Calculated properties

When Hf7As2P2 (Imm2) is calculated with r²SCAN, the imaginary dielectric function ε2 (interband only) at 0.5 eV is 48, the imaginary dielectric function ε2 (interband only) at 0.75 eV is 47, the imaginary dielectric function ε2 (interband only) at 1 eV is 29, the imaginary dielectric function ε2 (interband only) at 1.25 eV is 25, the imaginary dielectric function ε2 (interband only) at 1.5 eV is 24 and the imaginary dielectric function ε2 (interband only) at 2 eV is 18.
When FeCoP (P-62m) is calculated with r²SCAN, the imaginary dielectric function ε2 (interband only) at 0.5 eV is 10, the imaginary dielectric function ε2 (interband only) at 0.75 eV is 23, the imaginary dielectric function ε2 (interband only) at 1 eV is 37, the imaginary dielectric function ε2 (interband only) at 1.25 eV is 48, the imaginary dielectric function ε2 (interband only) at 1.5 eV is 34 and the imaginary dielectric function ε2 (interband only) at 2 eV is 25.
When Ba2PtBi5 (I4mm) is calculated with r2SCAN+rVV10, the imaginary dielectric function ε2 (interband only) at 0.5 eV is 51, the imaginary dielectric function ε2 (interband only) at 0.75 eV is 53, the imaginary dielectric function ε2 (interband only) at 1 eV is 51, the imaginary dielectric function ε2 (interband only) at 1.25 eV is 23, the imaginary dielectric function ε2 (interband only) at 1.5 eV is 18 and the imaginary dielectric function ε2 (interband only) at 2 eV is 17.
When Zr2Fe3Ir (R-3m) is calculated with r²SCAN, the imaginary dielectric function ε2 (interband only) at 0.5 eV is 55, the imaginary dielectric function ε2 (interband only) at 0.75 eV is 44, the imaginary dielectric function ε2 (interband only) at 1 eV is 32, the imaginary dielectric function ε2 (interband only) at 1.25 eV is 32, the imaginary dielectric function ε2 (interband only) at 1.5 eV is 36 and the imaginary dielectric function ε2 (interband only) at 2 eV is 27.
We ran r²SCAN on Ta6Mo2Rh (C2/m) and found that its imaginary dielectric function ε2 (interband only) at 0.5 eV is 89, its imaginary dielectric function ε2 (interband only) at 0.75 eV is 43, its imaginary dielectric function ε2 (interband only) at 1 eV is 36, its imaginary dielectric function ε2 (interband only) at 1.25 eV is 33, its imaginary dielectric function ε2 (interband only) at 1.5 eV is 38 and its imaginary dielectric function ε2 (interband only) at 2 eV is 35.
When Rh4AlSi3 (R3) is calculated with r²SCAN, the imaginary dielectric function ε2 (interband only) at 3 eV is 17 and the imaginary dielectric function ε2 (interband only) at 5 eV is 9.9.
We ran r²SCAN on TiTa2W3 (P4/mmm) and found that its imaginary dielectric function ε2 (interband only) at 3 eV is 17 and its imaginary dielectric function ε2 (interband only) at 5 eV is 20.
When BaAg5Ga2 (Immm) is calculated with r²SCAN, the imaginary dielectric function ε2 (interband only) at 3 eV is 4.7 and the imaginary dielectric function ε2 (interband only) at 5 eV is 6.2.
When CuMnSe2 (P-4m2) is calculated with r²SCAN, the imaginary dielectric function ε2 (interband only) at 0.5 eV is 12, the imaginary dielectric function ε2 (interband only) at 0.75 eV is 11, the imaginary dielectric function ε2 (interband only) at 1 eV is 3.5, the imaginary dielectric function ε2 (interband only) at 1.25 eV is 1.8, the imaginary dielectric function ε2 (interband only) at 1.5 eV is 0.85 and the imaginary dielectric function ε2 (interband only) at 2 eV is 0.59.
We ran r2SCAN+rVV10 on Y4PtTe3 (Cmmm) and found that its imaginary dielectric function ε2 (interband only) at 0.5 eV is 40, its imaginary dielectric function ε2 (interband only) at 0.75 eV is 22, its imaginary dielectric function ε2 (interband only) at 1 eV is 11, its imaginary dielectric function ε2 (interband only) at 1.25 eV is 6.2, its imaginary dielectric function ε2 (interband only) at 1.5 eV is 4.9 and its imaginary dielectric function ε2 (interband only) at 2 eV is 5.4.
We ran r²SCAN on Cu4Ge (Imma) and found that its imaginary dielectric function ε2 (interband only) at 3 eV is 9.9 and its imaginary dielectric function ε2 (interband only) at 5 eV is 7.9.
When Sc5Mo2C7 (Cmmm) is calculated with r²SCAN, the imaginary dielectric function ε2 (interband only) at 0.5 eV is 22, the imaginary dielectric function ε2 (interband only) at 0.75 eV is 17, the imaginary dielectric function ε2 (interband only) at 1 eV is 17, the imaginary dielectric function ε2 (interband only) at 1.25 eV is 19, the imaginary dielectric function ε2 (interband only) at 1.5 eV is 17 and the imaginary dielectric function ε2 (interband only) at 2 eV is 14.
We ran r²SCAN on YSc5Rh4 (P4/mmm) and found that its imaginary dielectric function ε2 (interband only) at 3 eV is 7.6 and its imaginary dielectric function ε2 (interband only) at 5 eV is 10.
When LaCo2P2 (P4/nmm) is calculated with r²SCAN, the imaginary dielectric function ε2 (interband only) at 3 eV is 11 and the imaginary dielectric function ε2 (interband only) at 5 eV is 9.6.
When Pt14AgSb (Cmmm) is calculated with r²SCAN, the imaginary dielectric function ε2 (interband only) at 0.5 eV is 120, the imaginary dielectric function ε2 (interband only) at 0.75 eV is 73, the imaginary dielectric function ε2 (interband only) at 1 eV is 46, the imaginary dielectric function ε2 (interband only) at 1.25 eV is 34, the imaginary dielectric function ε2 (interband only) at 1.5 eV is 25 and the imaginary dielectric function ε2 (interband only) at 2 eV is 18.
We ran r²SCAN on MgZr3C (Cmcm) and found that its imaginary dielectric function ε2 (interband only) at 0.5 eV is 33, its imaginary dielectric function ε2 (interband only) at 0.75 eV is 37, its imaginary dielectric function ε2 (interband only) at 1 eV is 29, its imaginary dielectric function ε2 (interband only) at 1.25 eV is 24, its imaginary dielectric function ε2 (interband only) at 1.5 eV is 23 and its imaginary dielectric function ε2 (interband only) at 2 eV is 13.
When Hf4AgZn (P4/mmm) is calculated with r²SCAN, the imaginary dielectric function ε2 (interband only) at 3 eV is 20 and the imaginary dielectric function ε2 (interband only) at 5 eV is 7.4.
We ran r2SCAN+rVV10 on ZrAt2Br (Cmcm) and found that its imaginary dielectric function ε2 (interband only) at 3 eV is 5.9 and its imaginary dielectric function ε2 (interband only) at 5 eV is 6.3.
We ran r²SCAN on ZrCu2Zn9 (P6/mmm) and found that its imaginary dielectric function ε2 (interband only) at 3 eV is 20 and its imaginary dielectric function ε2 (interband only) at 5 eV is 5.4.
When RuPtAl2 (Fm-3m) is calculated with r²SCAN, the imaginary dielectric function ε2 (interband only) at 0.5 eV is 21, the imaginary dielectric function ε2 (interband only) at 0.75 eV is 28, the imaginary dielectric function ε2 (interband only) at 1 eV is 25, the imaginary dielectric function ε2 (interband only) at 1.25 eV is 22, the imaginary dielectric function ε2 (interband only) at 1.5 eV is 19 and the imaginary dielectric function ε2 (interband only) at 2 eV is 14.
When W2Ru3Ga (P4/mmm) is calculated with r²SCAN, the imaginary dielectric function ε2 (interband only) at 3 eV is 22 and the imaginary dielectric function ε2 (interband only) at 5 eV is 15.
We ran r²SCAN on La2NiAuC (P4/mmm) and found that its imaginary dielectric function ε2 (interband only) at 3 eV is 5.9 and its imaginary dielectric function ε2 (interband only) at 5 eV is 5.9.
When GdNiAl2 (Cmcm) is calculated with r²SCAN, the imaginary dielectric function ε2 (interband only) at 3 eV is 11 and the imaginary dielectric function ε2 (interband only) at 5 eV is 8.4.
We ran r²SCAN on HfPt5Zn2 (I4/mmm) and found that its imaginary dielectric function ε2 (interband only) at 3 eV is 26 and its imaginary dielectric function ε2 (interband only) at 5 eV is 8.6.